Crystal & Symmetry & Functional & Shortest Zn–As distance [angstrom] & Shortest Zn–Sb distance [angstrom] & Shortest Ca–As distance [angstrom] & Shortest Sr–As distance [angstrom] \\
\hline
orthorhombic SrCaZnSbAs & Cmc2_1 & r2SCAN+rVV10 & 2.57 & 2.83 & 2.94 & 3.03 \\